{"compound": "monoclinic CaSi7N10", "space_group": "Pc", "method": "DFT-r2SCAN", "powder SHG coefficient [pm/V]": 0.94, "d_max for E(2ω) ∥ E(ω) [pm/V]": 2.05, "Miller's ratio [pm/V]": 0.039}
{"compound": "orthorhombic SnTeO4", "space_group": "Pnc2", "method": "DFT-r2SCAN", "powder SHG coefficient [pm/V]": 4.00, "d_max for E(2ω) ∥ E(ω) [pm/V]": 5.86, "Miller's ratio [pm/V]": 0.053}
{"compound": "monoclinic Na2CdGe2S6", "space_group": "Cc", "method": "DFT-r2SCAN", "powder SHG coefficient [pm/V]": 4.56, "d_max for E(2ω) ∥ E(ω) [pm/V]": 6.30, "Miller's ratio [pm/V]": 0.118}
{"compound": "monoclinic MgGaAlTe2Se2", "space_group": "C2", "method": "DFT-r2SCAN", "powder SHG coefficient [pm/V]": 26.3, "d_max for E(2ω) ∥ E(ω) [pm/V]": 39.3, "Miller's ratio [pm/V]": 0.177}
{"compound": "tetragonal SrSe3", "space_group": "P-42_1m", "method": "DFT-r2SCAN", "powder SHG coefficient [pm/V]": 7.03, "d_max for E(2ω) ∥ E(ω) [pm/V]": 9.61, "Miller's ratio [pm/V]": 0.020}
{"compound": "orthorhombic CdBe2Se3", "space_group": "Fdd2", "method": "DFT-r2SCAN", "powder SHG coefficient [pm/V]": 8.93, "d_max for E(2ω) ∥ E(ω) [pm/V]": 12.4, "Miller's ratio [pm/V]": 0.073}